C14H8Se2 (P21/c), +1% biaxial strain in the (100) plane
functional: r²SCAN+D3(BJ)
distance from Se to its farthest first-shell neighbor: 1.886 Å